First-principles data

At the PBE level, Ni₈TbSi₃ (C2/c, No. 15) shows a unit cell volume (Z = 4) of 589.0 Å³.